First-principles data

formula, symmetry, method, result
HfNi12In2Ga13, I-4m2, r2SCAN+rVV10, net moment 0.00 μB/formula unit
double perovskite Ba2FeMoO6, Fm-3m, r2SCAN+U, magnetic moment per formula unit 0.00 μB